DFT results

Task: estimate the r2SCAN meta-GGA result for Mg2In8Bi [P4/mmm].
Answer: Vzz(Mg) 0.08 ×10²¹ V/m², EFG asymmetry (Mg) 0.00, magnitude of e²qQ/h at the Mg site 0.408 MHz, highest Mg NQR frequency 0.122 MHz, Vzz(Bi) 26.6 ×10²¹ V/m² and EFG asymmetry (Bi) 0.00

Q: What does r2SCAN meta-GGA give for RuHf2Si2 [C2/m]?
A: The Vzz(Ru) is 4.56 ×10²¹ V/m², the EFG asymmetry (Ru) is 0.10, the magnitude of e²qQ/h at the Ru site is 50.7 MHz and the highest Ru NQR frequency is 15.2 MHz.

Task: estimate the r2SCAN+U+rVV10 result for Mn(NH3)2Br2 [C2/m].
Answer: Vzz(Mn) -9.46 ×10²¹ V/m², EFG asymmetry (Mn) 0.07, magnitude of e²qQ/h at the Mn site 75.5 MHz, highest Mn NQR frequency 22.6 MHz, Vzz(N) -5.74 ×10²¹ V/m² and EFG asymmetry (N) 0.05

Q: What does r2SCAN meta-GGA give for Sc3Ge2S [Immm]?
A: The Vzz(Ge) is 8.33 ×10²¹ V/m², the EFG asymmetry (Ge) is 0.44, the magnitude of e²qQ/h at the Ge site is 39.5 MHz, the highest Ge NQR frequency is 6.47 MHz, the Vzz(S) is -0.50 ×10²¹ V/m² and the EFG asymmetry (S) is 0.69.

Q: What does r2SCAN meta-GGA give for MoGa [P4/nmm]?
A: The Vzz(Mo) is -2.06 ×10²¹ V/m², the EFG asymmetry (Mo) is 0.00, the magnitude of e²qQ/h at the Mo site is 1.09 MHz, the highest Mo NQR frequency is 0.328 MHz, the Vzz(Ga) is -8.19 ×10²¹ V/m² and the EFG asymmetry (Ga) is 0.00.

Q: What does r2SCAN meta-GGA give for AcLiTeO5 [C2/c]?
A: The Vzz(Te) is 19.3 ×10²¹ V/m² and the EFG asymmetry (Te) is 0.02.

Task: estimate the r2SCAN meta-GGA result for ZnAu8Mn2 [C2/m].
Answer: Vzz(Mn) -0.59 ×10²¹ V/m², EFG asymmetry (Mn) 0.80, magnitude of e²qQ/h at the Mn site 4.72 MHz, highest Mn NQR frequency 1.29 MHz, Vzz(Zn) 1.14 ×10²¹ V/m² and EFG asymmetry (Zn) 0.23

Task: estimate the r2SCAN meta-GGA result for CoRh2Pt8 [C2/m].
Answer: Vzz(Co) -1.18 ×10²¹ V/m², magnitude of e²qQ/h at the Co site 12.0 MHz, highest Co NQR frequency 2.54 MHz and Vzz(Rh) -0.77 ×10²¹ V/m²

Q: What does r2SCAN meta-GGA give for Pd2Ni2Fe3 [Cmmm]?
A: The Vzz(Ni) is -1.47 ×10²¹ V/m², the EFG asymmetry (Ni) is 0.79, the magnitude of e²qQ/h at the Ni site is 5.76 MHz, the highest Ni NQR frequency is 3.16 MHz, the Vzz(Pd) is 3.60 ×10²¹ V/m² and the EFG asymmetry (Pd) is 0.23.

Q: What does r2SCAN+rVV10 give for Au2Cs6OCl2 [C2/m]?
A: The Vzz(O) is -0.53 ×10²¹ V/m², the EFG asymmetry (O) is 0.29, the magnitude of e²qQ/h at the O site is 0.327 MHz, the highest O NQR frequency is 0.096 MHz, the Vzz(Cl) is 0.35 ×10²¹ V/m² and the EFG asymmetry (Cl) is 0.74.

Q: What does r2SCAN+rVV10 give for SnY4TeSe2 [P2/m]?
A: The Vzz(Sn) is -0.29 ×10²¹ V/m², the EFG asymmetry (Sn) is 0.58, the Vzz(Te) is 4.50 ×10²¹ V/m² and the EFG asymmetry (Te) is 0.61.

Q: What does r2SCAN+rVV10 give for C24H22N4O8S2 [P-1]?
A: The Vzz(S) is 2.21 ×10²¹ V/m², the EFG asymmetry (S) is 0.40, the magnitude of e²qQ/h at the S site is 3.71 MHz and the highest S NQR frequency is 1.90 MHz.

Q: What does r2SCAN meta-GGA give for HfPbSr2O6 [P21/c]?
A: The Vzz(Hf) is 2.49 ×10²¹ V/m², the EFG asymmetry (Hf) is 0.52, the magnitude of e²qQ/h at the Hf site is 203 MHz and the highest Hf NQR frequency is 42.3 MHz.

Q: What does r2SCAN meta-GGA give for NbNi2Pt6 [C2/m]?
A: The Vzz(Nb) is -3.53 ×10²¹ V/m², the EFG asymmetry (Nb) is 0.78, the magnitude of e²qQ/h at the Nb site is 27.3 MHz, the highest Nb NQR frequency is 4.32 MHz, the Vzz(Ni) is -5.38 ×10²¹ V/m² and the EFG asymmetry (Ni) is 0.51.

Q: What does r2SCAN meta-GGA give for La2MnScS5 [Cmc21]?
A: The Vzz(Mn) is 5.92 ×10²¹ V/m², the EFG asymmetry (Mn) is 0.22, the magnitude of e²qQ/h at the Mn site is 47.2 MHz, the highest Mn NQR frequency is 14.0 MHz, the Vzz(Sc) is -1.12 ×10²¹ V/m² and the EFG asymmetry (Sc) is 0.48.

Q: What does r2SCAN meta-GGA give for VBi25O40 [C2]?
A: The Vzz(V) is 0.153 ×10²¹ V/m², the EFG asymmetry (V) is 0.86, the magnitude of e²qQ/h at the V site is 0.192 MHz and the highest V NQR frequency is 0.038 MHz.